* NaLi2SbBr6 (R3, no. 146), Sb-121 Mossbauer data: r2SCAN+rVV10 Sb Mössbauer isomer shift with respect to InSb -9.67 mm/s, nuclear quadrupole coupling constant of antimony 0.57 mm/s, Vzz(Sb) -1.30 ×10²¹ V/m², asymmetry parameter η of the Sb EFG tensor 0.00
* Ni5Tl (Cmmm, no. 65): DFT (PBEsol) (remark: without LO-TO splitting) highest optical phonon frequency at Γ 260 1/cm